formula & symmetry & method & remark & magnetic moment [μB per formula unit] \\
\hline
Fe$_{7}$Ga & I4/mmm & r2SCAN & - & 17.82 \\
YZr$_{4}$Ru$_{5}$ & P4/mmm & r2SCAN & - & 0.00 \\
TaCl3 & C2/m & HSE06+D3 & - & 0.00 \\
CaNpO$_{2}$(SeO$_{3}$)$_{2}$ & P$\bar{1}$ & r2SCAN & - & 0.00 \\
CaCdSn & Pnma & r²SCAN+rVV10 & - & 0.00 \\
CaIrO$_{3}$F & Pca2$_{1}$ & r2SCAN & - & 0.00 \\
CuMg$_{2}$InS$_{4}$ & I$\bar{4}$2m & r²SCAN+rVV10 & - & 0.00 \\
NaCu$_{3}$TiSe$_{4}$ & Cm & HSE06 & - & 0.00 \\
IrBe$_{2}$Al & Fm$\bar{3}$m & PBEsol & - & 0.00 \\
ScTc$_{3}$C & Pm$\bar{3}$m & PBEsol & - & 1.22 \\
zircon-type ScVO4 & I41/amd & r²SCAN+rVV10 & - & 0.00 \\
ZnTiN$_{2}$ & P6$_{3}$mc & HSE06 & - & 0.00 \\
Cr$_{2}$Al & I4/mmm & r2SCAN & - & 0.00 \\
Li$_{2}$ZnF$_{4}$ & P4$_{1}$22 & r2SCAN & - & 0.00 \\
TlCaCl$_{3}$ & Pnma & r²SCAN+rVV10 & - & 0.00 \\
La$_{3}$TiBi$_{5}$ & P6$_{3}$/mcm & r2SCAN & - & 0.00 \\
Mn$_{2}$O(AsO$_{4}$) & C2/c & r²SCAN+U & the magnetic order is undecided & 0.00 \\
NaMg$_{4}$Tl$_{4}$Pb & P4/m & r2SCAN & - & 0.00 \\
TlPdBr$_{3}$ & Pmma & r²SCAN+rVV10 & - & 0.00 \\
half-Heusler TaIrSn & - & r2SCAN & - & 0.00 \\
CeRu2As2 & I4/mmm & PBEsol & - & 0.38 \\
ScIn$_{2}$Se$_{4}$ & R$\bar{3}$m & r²SCAN+rVV10 & - & 0.00 \\
hexagonal Gd$_{2}$O$_{3}$ & P$\bar{3}$m1 & HSE06 & other calculations of this phase find no net moment & 14.0 \\
VPo$_{2}$ & C2/m & r²SCAN+rVV10 & - & 0.00 \\
Mg11V6O26 & P-1 & r²SCAN+U & - & 0.00 \\
La₂OsI₂ & P-3m1 & r²SCAN+rVV10 & - & 0.00 \\
VS$_{2}$ & R$\bar{3}$m & LDA (VWN) & - & 0.00 \\
CuCr$_{2}$Se$_{4}$ & Fd$\bar{3}$m & LDA & - & 5.06 \\
Co2RuNiCu3 & Fmm2 & PBEsol & another spin order may be lower & 2.24 \\
TiFeCo$_{2}$ & P4/mmm & r2SCAN & - & 5.70 \\
LaReBeB$_{3}$ & Cmmm & r2SCAN & - & 0.00 \\
MgCdGe2P4 & P2221 & HSE06 & - & 0.00 \\